DFT results

## HfS₄Zr (I4̄m2), (100) slab, t_film = 5.1 Å
PBE results
calculated energy gap: 1.31 eV

## B₂Os₅W (P6̄m2)
r2SCAN results
calculated energy gap: 0.00 eV

## orthorhombic BaCl₂ (Pnma)
HSE06 results
calculated energy gap: 6.30 eV

## Mo₄S₅SeTe₂, freestanding sheet
HSE06 results
calculated energy gap: 1.95 eV

## Ge₂NbSi₂Ti (F222), uniaxial strain ε = -2% along [010]
PBE results
calculated energy gap: 0.00 eV

## B₆HfNbTi (P6̄m2)
r2SCAN results
calculated energy gap: 0.00 eV

## Li₂PbS₂ (P3̄m1)
DD-r2SCANH with spin-orbit coupling results
calculated energy gap: 2.56 eV

## AlGa₂InSb₄ (Pmn2₁)
HSE06 results
calculated energy gap: 0.75 eV

## beta-INZr
HSE06 results
calculated energy gap: 1.48 eV

## Ga₂HfS₄ (P3m1)
HSE06 results
calculated energy gap: 1.36 eV

## ClTl (P6̄m2)
HSE06 results
calculated energy gap: 3.11 eV
measured: ClTl (cubic, Pm-3m): band gap = 3.2 eV

## CeO₄Ti (I4₁/amd)
HSE06 results
calculated energy gap: 3.38 eV

## alpha-AlLiO₂, shear strain of +2.25% between the [0001] and [11̄00] directions
HSE06@PBE results
calculated energy gap: 8.28 eV

## CdCsLaTe₃ (Cmcm)
r2SCAN+rVV10 results
calculated energy gap: 2.09 eV

## GaN₂Sc (P3m1)
HSE06 results
calculated energy gap: 3.48 eV

## ClCsI₂Sn (Pnma)
r2SCAN+rVV10 results
calculated energy gap: 2.63 eV